Crystal  Symmetry  System  observed  Functional  Remark  Result
MnAl  #123  external pressure of 15 GPa  MnAl (τ, P4/mmm) at ambient pressure: ordered moment 1.94 μB (for Mn)  HISS  -  DOS spin polarization near EF -40.82 %; maximum local spin moment 3.761 Bohr magnetons
Pm-3m SrTiO3(100) on P4/nmm CaHCl(001)  -  -  -  r²SCAN+rVV10  -  interfacial work of separation 0.579 J m-2; shortest film–substrate distance 2.69 angstrom; interface dipole Δ 0.798 eV
Sc4ZrN5  #87  constrained to the Y4ZrN5 lattice  -  GGA-PBEsol  -  elastic stiffness coefficient c33 150.9 GPa; elastic stiffness coefficient c44 139.8 GPa; ν_VRH 0.112; aggregate compressional wave velocity VP 6.997 km s⁻¹; transverse wave speed cT in a polycrystalline solid 4.626 km s⁻¹; θD^el 630.5 K
Zr2TiVS8  P-3m1  -  -  DFT-LDA  -  maximum local spin moment 0.991 Bohr magnetons
PbHf2ZrO7  #11  -  -  GGA-PBEsol  -  calculated band gap 3.03 eV
Ca2MgSbAs  Cmc21  -  -  r²SCAN+rVV10 and r²SCAN  -  second-order elastic constant C44 21.4 GPa; second-order elastic constant C55 37.6 GPa; second-order elastic constant C66 34.5 GPa
YCoRh2B  #123  -  -  r²SCAN  -  interband ε2 at 0.5 eV 12; interband ε2 at 0.75 eV 15; interband ε2 at 1 eV 15; interband ε2 at 1.25 eV 20; interband ε2 at 1.5 eV 29; interband ε2 at 2 eV 28
Mn2GeTe4  #115  -  -  r²SCAN+rVV10  -  E_f -0.29 eV/atom
Nb8Au  #139  -  -  GGA-PBEsol  -  bulk modulus 190 GPa
In5P3As2 (100)  #5  14.1 Å thick film  -  r²SCAN  -  mean nearest-neighbor separation 2.569 angstrom; height difference between the highest and lowest nuclei in the film 14.05 angstrom; shortest nearest-neighbor distance 2.395 angstrom
BaRhSO6  #149  +2.25% shear deformation between [0001] and [11-20]  -  HSE  -  maximum local spin moment 0.642 Bohr magnetons
BeAl2GeN4  #31  -  -  HSE  -  net magnetization 0.00 Bohr magnetons per atom
HfTaW4  #216  -  -  r²SCAN  -  volume-normalized absorption cross section of a small nanosphere in water (400–700 nm) 7.7 μm²/μm³; volume-normalized absorption cross section of a small nanosphere in water (700–1350 nm) 3.5 μm²/μm³
La2CuGe  P21/m  -  -  r²SCAN  -  E_f -0.57 eV/atom
CmOCl  #129  -  -  r²SCAN  -  magnitude of the Cm spin magnetic moment with spin-orbit coupling 6.19 Bohr magnetons
Be2Si2AsP3  #5  lithium-on-beryllium substitution  -  the study of a defect (r²SCAN, against HSE06's band edges)  -  formation energy of the dopant with the Fermi level at midgap 1.21 eV
La2Rh5B4 (001)  #69  2 B termination above La and, on the other side, 3 Rh termination above 2 B  -  r²SCAN  -  mean surface energy γ 2.10 J m-2; mean tensile surface stress τ (in-plane average) 1.1 N/m
WMoTe4  #35  hole transport  -  HSE06 + SOC  -  S at carrier concentration 1e+18 cm⁻³ and T = 300 K 496 uV/K; S at carrier concentration 1e+19 cm⁻³ and T = 300 K 300 uV/K; S at carrier concentration 1e+20 cm⁻³ and T = 300 K 122 uV/K; S at carrier concentration 1e+21 cm⁻³ and T = 300 K 37 uV/K
MgHgZn2Se4  #121  interstitial carbon  -  r²SCAN+rVV10  -  binding energy of an extra carbon atom to the host lattice -5.10 eV; partial atomic volume of a single added C atom 13.8 Å3; change in total magnetic moment of the cell on adding one C atom 2 Bohr magnetons
CaPd4ZnSn2  R-3m  -  -  r²SCAN  -  calculated band gap 0.00 eV
Al5N2PAs2  #44  -  -  r²SCAN  -  average DOS within approximately ±0.2 eV of the Fermi level 0.021 states/eV per atom
HfNb3O6  #148  -  -  r²SCAN  -  high-frequency dielectric constant ε∞ 6.16; ionic contribution to the dielectric constant 6.90; refractive index 2.48; optical anisotropy Δn 0.060; reflectance in the transparent region below the gap 0.181; electronic part of the polarisability (αel) 21.1 Å³ per formula unit
Ba2ScSbO6  Fm-3m  F on O's site  -  r²SCAN with HSE06 band edges  -  ZPL energy for hole capture by the -1 charge state 3.76 eV; dFC (hole capture, initial charge state -1) 1.23 eV; ⟨ħω⟩ (h⁺ capture, initial q = -1) 73 meV; Huang–Rhys factor S (lower bound, hole capture, q = -1) 16.9; Eem (radiative h⁺ capture, initial charge -1) 2.53 eV
Y2TeS  R3m  -  -  GGA-PBEsol  -  cell volume per atom 24.0 Å3/atom
Cs2SbOF5 (001)  #8  -  -  r²SCAN+rVV10  -  surface energy σ 0.23 J m-2
In7PAs6  R3m  -  -  MACE-MPA-0 (machine-learned potential)  -  cell volume per atom 29.2 Å3/atom
InGa3P4  #156  ε_biax = -3.6% in the (10-10) plane  -  DFT-LDA  -  cell volume per atom 20.2 Å3/atom
R-3m GeSb2Te4(0001) on P63/mmc WSe2(0001)  -  -  -  r²SCAN+rVV10  -  interfacial work of separation 0.27 J m-2; shortest film–substrate distance 3.69 angstrom; interface dipole Δ 0.02 eV
Mo4AlRuN2  #187  superlattice period 1 + 1  -  r²SCAN  -  average DOS within approximately ±0.4 eV of the Fermi level 0.655 states/eV per atom
Ni6GeSi2  #174  -  -  HSE  doubtful: it includes the strain energy of another functional's geometry  E_f -0.51 eV/atom
Sr2CuAl7  P-4m2  -  -  r²SCAN  -  abs(CQ) for Cu 10.2 MHz; highest pure quadrupole resonance frequency of copper 5.10 MHz
LaInBiSb  #11  spin-orbit: if heavy  -  the bands' velocities (r²SCAN, with PBEsol's spin-orbit correction)  -  r²SCAN intraband plasma frequency with spin-orbit coupling correction, if any 3.34 eV